DFT results

When CaMgPd2Si2 in P-3m1 is calculated with DFT-PBEsol, the phonon-limited resistivity at 300 K is 18 μΩ cm. When Ir2RuW in Amm2 is calculated with DFT-r2SCAN, the phonon-limited resistivity at 300 K is 12 μΩ cm. We ran DFT-r2SCAN on L10 CdPt and found that its phonon-limited resistivity at 300 K is 4 μΩ cm. When Ga2Pt2ScY in P-3m1 is calculated with DFT-r2SCAN, the phonon-limited resistivity at 300 K is 30 μΩ cm.